First-principles data

[DFT (r2SCAN)] Ba1 Ca1 N4 (C2/m): net magnetisation = 0.00 μB per formula unit
[r2SCAN+rVV10] zinc orthostannate (R-3): net magnetisation = 0.00 μB per formula unit